Computed values

When In$_{3}$Al$_{2}$Sb$_{3}$As$_{2}$ (Cm, #8) (at 2 GPa) is calculated with DFT-HSE06, the theoretical smallest direct gap is 1.008 eV.
When CsH2I (Pmmn) is calculated with HSE06+D3, the theoretical smallest direct gap is 5.530 eV.
When rhombohedral Lu$_{6}$MoO$_{12}$ (R$\bar{3}$, #148) is calculated with MS-B86bl, the theoretical smallest direct gap is 2.397 eV.
We ran DFT-r2SCAN on BaLuTe$_{2}$F (P4/mmm, #123) and found that its theoretical smallest direct gap is 1.227 eV.